Crystal & Symmetry & System & Theory & Remark & Result \\
\hline
Au2 La1 Zn1 & Pnma, no. 62 & - & r²SCAN & - & volume 21.3 A^3/atom \\
F1 S2 Sb1 Sr1 & P-1, no. 2 & point defect V_S, 2i site at (0.22, 0.96, 0.19), under the growth conditions most favorable for the defect & r2SCAN+rVV10 with HSE06 band edges & further charges may be stable & defect formation energy at mid-gap 0.80 eV \\
Cu2 Ni1 Ti1 & F-43m, no. 216 & - & r²SCAN & - & Drude plasma frequency 4.85 eV; root-mean-square Fermi velocity 3.79 ×10⁵ m/s; ρλ 8.21 ×10⁻¹⁶ Ω m² \\
Sc3 Te1 & P2_1/m, no. 11 & - & r²SCAN & - & N(E_F) 0.55 per eV per atom \\
Ag1 Ca1 F6 Na2 & P1, no. 1 & - & r²SCAN & - & E_above_hull 66 meV atom⁻¹; E_coh per atom 4.04 eV/atom; mass per unit volume 3.53 g/cc \\
Ca1 Si2 Sr2 & P4/mbm, no. 127 & - & r²SCAN & - & spontaneous magnetization 0.023 T; DOS spin polarization at E_F 54 % \\
O1 Sc5(1 1 -2) & C2/c, no. 15 & - & r²SCAN & - & surface energy per unit area 1.30 J/m² \\
Mg2 O4 V1 & C2/m, no. 12 & - & r2SCAN+D3(BJ) & - & volume 11.2 A^3/atom \\
S5 Se1 Sn7 Te1 & R3m, no. 160 & - & MACE-MPA-0 (machine-learned potential) & - & formation energy -0.39 eV/atom \\
ZrMo2O8 & P-3m1 & - & r2SCAN+D3(BJ) & - & CBM effective mass 0.85 mₑ \\
Bi1 Gd1 O3 & Cm, no. 8 & - & r2SCAN and HSE06 & - & band center of the strongest IR absorption 353 cm^-1; maximum IR mode intensity 820 km/mol; total intensity of the IR-active modes 4066 km/mol; highest polar longitudinal optical phonon frequency 632 cm^-1 \\
Al1 La2 Mg1 N1 & P4/mmm, no. 123 & - & r²SCAN & - & ε_2^inter(0.5 eV) 42; ε_2^inter(0.75 eV) 25; ε_2^inter(1 eV) 26; ε_2^inter(1.25 eV) 19; ε_2^inter(1.5 eV) 18; ε_2^inter(2 eV) 19 \\
WAl5 & P6322 & Ta substituting for W, 1 in 6 & r²SCAN & - & lattice constant a 4.880 Å; cell parameter along the c axis 8.862 Å; avg. dopant–NN distance (12 neighbors) 2.796 Å; relative change in volume per atom 0.812 % \\
Mg2 O3 V1 & Immm, no. 71 & at T = 300 K & r2SCAN+U & - & a-axis κ_ph within one 100 nm crystallite 22 W/m·K; intragrain lattice thermal conductivity along b for a grain size of 100 nm 18 W/m·K; κ_L along c in a single 100 nm grain 16 W/m·K \\
ordered Na0.5Li1.5ZrS3 & C2/m, no. 12 & - & r²SCAN & - & formation energy -1.69 eV/atom \\
Ba1 Co2 Si2 & I4/mmm, no. 139 & - & PBEsol & - & volume 17.9 A^3/atom \\
hexagonal WSi2 & P6222 & electrons & HSE06 + spin-orbit coupling & - & Seebeck coefficient (1e+18 cm⁻³ doping, 300 K) -480 uV/K; Seebeck coefficient (1e+19 cm⁻³ doping, 300 K) -286 uV/K; Seebeck coefficient (1e+20 cm⁻³ doping, 300 K) -137 uV/K; Seebeck coefficient (1e+21 cm⁻³ doping, 300 K) -71 uV/K \\
Au4 Ba3 Cd1 Mg3 & Cm, no. 8 & - & r²SCAN & - & density of states within about 0.4 eV of the Fermi energy 0.528 states/eV per atom \\
ordered Mg0.25Cd0.75S & P-43m, no. 215 & - & GW (G0W0@r2SCAN) & - & calculated bandgap 3.11 eV \\
In1 O2 P1 & R-3m, no. 166 & - & r²SCAN & without LO-TO splitting & maximum zone-center phonon frequency (no LO-TO splitting) 512 cm^-1 \\
glassy Si42.86N57.14 (at.%) & - & point defect F_i, site-averaged, electron reservoir at the VBM and atomic reservoir of F2 molecules & HSE06 & this method failed its lab check in oxides; a learned potential made the glass & E_f (q = -1) -0.69 eV \\
As1 F1 Ra1 Zn1 & P4/nmm, no. 129 & - & r²SCAN & - & energy separation between the two highest valence bands 0.00 eV \\
CeCuOS & P4/nmm & - & r²SCAN & - & ratio of bulk modulus to shear modulus 2.09; compressional wave velocity 4.76 km/s; shear wave velocity 2.57 km/s; mean sound speed 2.87 km/s; θ_D 336 K; minimum lattice thermal conductivity κ_min 0.85 W/m·K \\
zinc blende InP & - & Hf_i migration, +2 charge state & HSE06 & - & migration energy for three-dimensional diffusion 1.39 eV \\
kesterite Cu2ZnGeS4 & - & point defect V_Zn & r2SCAN with HSE06 band edges & further charges may be stable & no. of unpaired electrons for defect charge -1 1; no. of unpaired electrons for defect charge -2 0.00 \\
Ag1 Al1 Cr4 Se8 & F-43m, no. 216 & - & r²SCAN & - & EFG tensor eigenvalue V_zz for Ag 0.00 ×10²¹ V/m²; EFG tensor eigenvalue V_zz for Al 0.00 ×10²¹ V/m²; EFG tensor eigenvalue V_zz for Cr -0.87 ×10²¹ V/m²; (V_xx − V_yy)/V_zz at the Cr site 0.00; magnitude of e²qQ/h at the Cr site 3.16 MHz; highest nuclear quadrupole resonance frequency of chromium 1.58 MHz \\
Al1 Ru1 Y1 & Pnma, no. 62 & - & r²SCAN & - & Y 4d PDOS at E_F (states/eV/Y atom) 0.51; Ru 4d PDOS at E_F (states/eV/Ru atom) 0.67; Al 3p PDOS at E_F (states/eV/Al atom) 0.50 \\
Au1 Pt2 Sr5 & I4/mcm, no. 140 & - & r²SCAN & - & stiffness coefficient c11 60.8 GPa; stiffness coefficient c12 25.2 GPa; stiffness coefficient c13 25.4 GPa; stiffness coefficient c33 50.2 GPa; stiffness coefficient c44 9.8 GPa; stiffness coefficient c66 19.8 GPa \\
BaTi4(PO4)6 & R-3 & electrons & r2SCAN + spin-orbit coupling & The electrons are so heavy that they may hop rather than move in bands, which the calculation assumes & Seebeck coefficient (1e+18 cm⁻³ doping, 900 K) -876 uV/K; Seebeck coefficient (1e+19 cm⁻³ doping, 900 K) -678 uV/K; Seebeck coefficient (1e+20 cm⁻³ doping, 900 K) -480 uV/K; Seebeck coefficient (1e+21 cm⁻³ doping, 900 K) -282 uV/K \\
CuBSeS & Cc & S vacancy & r2SCAN with HSE06 band edges & - & ZPL for capture of a valence-band hole (initial charge state -1) 1.21 eV; reorganization energy for hole capture by the q = -1 defect 0.20 eV; average phonon energy for hole capture in charge state -1 48 meV; lower limit on the Huang–Rhys factor for hole capture by a center of charge -1 4.2; classical barrier ΔE_b for non-radiative hole capture in the -1 charge state 1.28 eV; E_em (radiative h⁺ capture, initial charge -1) 1.01 eV \\
4H-SiC(0001)/TiN(111) heterointerface with Al atoms occupying Si sites & - & impurity sheet density 3.05×10¹⁴ cm⁻² & r²SCAN & the reference site may not be converged; an idealized interface; this method failed its lab check on Si and Ge & segregation energy E_seg referenced to 4H-SiC bulk (negative = favors interface) -0.52 eV \\
Ag6 Sc1 Y5 & Cmmm, no. 65 & - & r²SCAN & - & N(E_F) 0.63 per eV per atom \\